compound; space group; theory; fully spin-polarised energy range at the top of the valence band [eV]; opposite-spin conduction band edge above the CBM [eV]
AlCr3; #225; DFT (r2SCAN); 0.06; 0.19
Mg3Ti4P6O24; #2; r2SCAN+U; 2.44; 0.58